According to a calculation of effective masses (r²SCAN on HSE06's structure, without spin-orbit coupling), tetragonal ordered PbZr0.25Ti0.75O3 (space group I4mm, tetragonal) (remark: or more) has a maximum directional electron effective mass of 50 mₑ.